Computed values

compound & symmetry & theory & remark & result \\
\hline
HgCd2TeSe2 & Cm & GGA-PBEsol & - & volume of the unit cell (12 atoms) 363.8 Å³ \\
TaV3O4(PO4)4 & P4 & r²SCAN+U & - & unit cell volume 317.2 Å³; number of formula units Z 1 \\
NiCoGeO4 & Imma & GGA-PBE & - & unit cell volume (28 atoms) 290.9 Å³ \\
BaHg$_{4}$Sb$_{2}$ & C2/m & GGA-PBEsol & - & volume of the unit cell (Z = 2) 387.5 Å³ \\
AuC$_{2}$Nb$_{4}$Sn & C2/m & GGA-PBEsol & - & conventional cell volume 483.0 Å³; number of formula units Z 4; volume per atom 15.09 Å³ \\
AlBiCd$_{2}$O$_{6}$ & P2$_{1}$/c & r²SCAN & - & unit cell volume (20 atoms) 230.4 Å³; volume per atom 11.52 Å³ \\
Ti2Se & P63/mmc & r²SCAN & - & cell volume (6 atoms) 105.2 Å³; volume per atom 17.54 Å³ \\
MoTlOCl4 & C2 & LDA & doubtful & unit-cell volume 291.9 Å³; number of atoms in the cell 14 \\